Calculated properties

Q: What does DD-r2SCANH with spin-orbit coupling give for NaLiZn3O4 (space group Cm)?
A: The computed band gap E_g is 4.33 eV.

Task: estimate the DFT (r2SCAN) result for Ti₁₀Cr₂Mn₅C₂ (titanium chromium manganese carbide) (space group I4/mmm).
Answer: formation energy from the elements -0.26 eV per atom